Calculated properties

DFT-HSE06 run on CaCd5Se6 (No. 12) finished: computed min. direct gap = 1.304 eV